formula  symmetry  case  method  result  experiment
Li2CaTeI2  I4/mmm  -  r2SCAN+rVV10 with independent particles and HSE06's gap  ε∞ (IPA) 4.55; Abbe no. 15.7; variation of the optical absorption onset with polarisation 1.77 eV; maximum theoretical power conversion efficiency (PCE) of a solar absorber layer 500 nm thick 3.0 %; α(589 nm) 0.00 per μm  -
K4P2Zn  #166  -  an independent-particle absorption spectrum (r2SCAN+rVV10, shifted to HSE06's gap)  ε∞ (IPA) 4.82; variation of the optical absorption onset with polarisation 0.17 eV; theoretical blueshift of the optical absorption onset from the electronic band gap 0.79 eV  -
1T-S2Zr  #164  -  r2SCAN with independent particles and r2SCAN's gap  ε∞ (IPA) 8.47; variation of the optical absorption onset with polarisation 0.01 eV  electronic permittivity = 9.23 (in the basal plane, infrared reflectivity)
FGaS  #187  gap: HSE06, wavelength: 589, thickness: 500  PBE with independent particles and HSE06's gap  ε∞ (IPA) 4.39  -
Br4Nb  #12  -  an independent-particle absorption spectrum (r2SCAN+D4, shifted to HSE06's gap)  ε∞ (IPA) 5.71; variation of the optical absorption onset with polarisation 0.24 eV; theoretical blueshift of the optical absorption onset from the electronic band gap 0.54 eV  -
alpha-As2Te3  #12  -  r2SCAN+rVV10 with independent particles and r2SCAN+rVV10's gap  ε∞ (IPA) 32.92; variation of the optical absorption onset with polarisation 0.21 eV  -
LiMg2N4Tc  #33  -  r2SCAN with independent particles and HSE06's gap  ε∞ (IPA) 5.80; Abbe no. 10.2; variation of the optical absorption onset with polarisation 0.00 eV; maximum theoretical power conversion efficiency (PCE) of a solar absorber layer 500 nm thick 2.5 %; α(589 nm) 0.00 per μm  -